Calculated properties

Within r2SCAN, CsGeSbI6 (P312) (pressure: 3 GPa) is found to have a computed direct band gap of 2.314 eV. Within r2SCAN, Mg2GeO4 (Fd-3m) (+1.2% uniaxial strain along [001]) is found to have a wavenumber of the lowest-lying optical phonon at the Brillouin zone centre (negative if imaginary) of 192.7 cm-1, a lattice thermal conductivity at 300 K, averaged over x, y and z of 32.88 W/m-K, a 300 K lattice thermal conductivity (LTC) transverse to the c axis of 33.15 W/m-K, a κph ∥ c at 300 K of 32.35 W/m-K and a Tr(κL)/3 at 300 K with zero isotopic mass variance of 34.26 W/m-K. Within r2SCAN, Ag2MgSiTe4 (I-42m) is found to have an ordinary index of refraction no (E ⊥ c) of 2.772 and a refractive index for polarisation parallel to the c-axis of 2.932. Within r2SCAN, MnNi4Zn5 (P4/mmm) is found to have a shear elastic modulus of 57.6 GPa, a Young's modulus E of 152 GPa, a negative ratio of transverse to axial strain of 0.32, a density of 8.46 g cm⁻³, a hydrostatic bulk modulus of 139 GPa and an elastic anisotropy (universal index) of 4.4. Within r²SCAN+U+rVV10, Fr3MoCl6 (P-31c) is found to have an E_hull of 63 meV per atom, a density of 3.95 g cm⁻³ and a ΔEf with SOC of -1.855 eV atom⁻¹. Cs2ZnF4 (I4/mmm) was studied in r²SCAN+rVV10, where its total magnetic moment per atom equals 0.0 μ_B/atom. Electron transport in lead tetraborate (Pmn2_1) was studied in HSE06 + spin-orbit coupling, where its Seebeck coefficient α for a doping density of 1e+18/cm³ at 300 K equals -470 μV K⁻¹, its Seebeck coefficient α for a doping density of 1e+19/cm³ at 300 K equals -275 μV K⁻¹ and its Seebeck coefficient α for a doping density of 1e+20/cm³ at 300 K equals -111 μV K⁻¹. Ba2ZrSe2S2 (I4/mmm) was studied in HSE06 + spin-orbit coupling, where its undoped thermopower S at 600 K with relaxation time inversely proportional to the DOS equals -798 μV K⁻¹ and its undoped thermopower S at 900 K with relaxation time inversely proportional to the DOS equals -613 μV K⁻¹. Ca4Sn5Ge2 (P2/m) was studied in r2SCAN, where its mean atomic volume equals 27 A^3/atom. Within r2SCAN, Ni15Ge4Si (P4/mmm) is found to have a mean atomic volume of 11 A^3/atom. PbCdSn2Sb4 (I-4) (+1.6% biaxial strain in the (001) plane, other dimensions held) was studied in PBEsol, where its wavenumber of the lowest-lying optical phonon at the Brillouin zone centre (negative if imaginary) equals 24.29 cm-1. Within r²SCAN+rVV10 and r²SCAN, ZnIn2Te3S (P1) is found to have a frequency of the most intense IR-active phonon of 288 cm-1, an integrated molar absorption coefficient of the strongest IR band of 379 km/mol, a total infrared intensity of 1472 km/mol and a highest polar longitudinal optical phonon frequency of 307 cm-1. Within HSE06, fluorite cerium(IV) oxide is found to have a formation energy per atom of -3.7 eV atom⁻¹. Experiment gives CeO2 (Fm-3m) a formation enthalpy of -1088.3 kJ/mol. Mg2NbN3 (C2/c) was studied in r2SCAN, where its density equals 4.14 g cm⁻³, its energy relative to competing phases equals -165 meV per atom and its crystal binding energy relative to isolated atoms equals 5.28 eV atom⁻¹. Co3PdGe4 (C2/m) was studied in HSE06, where its average DOS within approximately ±0.2 eV of the Fermi level equals 0.237 states/eV per atom. Within HSE06, Au incorporated on the Ta site (Au_Ta) in amorphous Ta2O5 (remark: this method missed its lab check; a learned potential made the glass) is found to have a SD of vertical charge transition level from E_VBM across defect sites (q: 0 → -1) of 0.52 eV, a SD of vertical charge transition level from E_VBM across defect sites (q: -1 → -2) of 0.41 eV, a SD of vertical charge transition level from E_VBM across defect sites (q: -2 → -1) of 0.18 eV, a SD of vertical charge transition level from E_VBM across defect sites (q: -2 → -3) of 0.19 eV, a SD of vertical charge transition level from E_VBM across defect sites (q: -3 → -2) of 0.66 eV and a SD of vertical charge transition level from E_VBM across defect sites (q: -3 → -4) of 0.54 eV. La2MnPt4Ga3 (P-4m2) was studied in r2SCAN, where its shortest Pt–Ga distance equals 2.53 Å, its shortest Mn–Pt distance equals 2.60 Å and its shortest La–Pt distance equals 3.22 Å. Within r2SCAN, Na2Ca2F7 (P-4m2) is found to have a width of the fully spin-polarized energy window below the VBM of 0.02 eV and an opposite-spin CBM relative to the overall CBM of 6.31 eV. Electron transport in Ba2ZnBiSb (Cmc2_1) was studied in r²SCAN + spin-orbit coupling (remark: The undoped crystal's own electrons and holes change the coefficient by 10 μV/K or more up to 10¹⁹ per cm³ at 600 K and up to 10¹⁹ at 900 K, and the second set's often at heavier doping and lower temperature too. Those values hang on the gap, and on giving electrons and holes the same relaxation time. r2SCAN usually makes a gap too narrow. HSE06 gives these bands a gap of 0.25 eV), where its Seebeck coefficient α for a doping density of 1e+18/cm³ at 900 K equals -36 μV K⁻¹, its Seebeck coefficient α for a doping density of 1e+19/cm³ at 900 K equals -126 μV K⁻¹ and its Seebeck coefficient α for a doping density of 1e+20/cm³ at 900 K equals -167 μV K⁻¹. LiPd2Ni9 (P-3m1) was studied in PET-OMat-S (machine-learned potential), where its mean atomic volume equals 12 A^3/atom. Within r²SCAN+U, the titanium sesquioxide (101) surface (Immm) (top layer Ti, then O, from the bulk band edges) is found to have a surface ionization potential (IP) of 2.8 eV. Within r²SCAN+rVV10, wurtzite-derived BeCN2 is found to have a mean atomic volume of 6 A^3/atom. Within PBEsol, LiSrAs (P4/nmm) is found to have a formation energy per atom of -1.0 eV atom⁻¹. Within r²SCAN+DMFT at 600 K with a fixed double counting, paramagnetic, Ni2Ti3N3 (I4/mmm) (double counting: fixed, bands: r2scan, kelvin: 600) is found to have a DMFT gap in the paramagnetic phase of 0.0 eV, a DMFT quasiparticle mass enhancement m*/mb of 1.45, a γ_DMFT per f.u. of 19.8 mJ/(mol K²), a DMFT long-time local moment along one axis in the paramagnetic state, maximum over sites of 0.20 μ_B and a largest unscreened (instantaneous) local moment along one axis within DMFT of 1.46 μ_B.